r2SCAN meta-GGA predicts that hexagonal Ti₂PdP₂ [P6₃/mmc, #194] has a states at the Fermi level per eV per atom of its element (Ti 3d) of 0.64, a states at the Fermi level per eV per atom of its element (Pd 4d) of 0.085 and a states at the Fermi level per eV per atom of its element (P 3p) of 0.036. r2SCAN meta-GGA predicts that Hf4NiP [P4/mcc] has a states at the Fermi level per eV per atom of its element (Hf 5d) of 0.88, a states at the Fermi level per eV per atom of its element (Ni 3d) of 0.28 and a states at the Fermi level per eV per atom of its element (P 3p) of 0.096.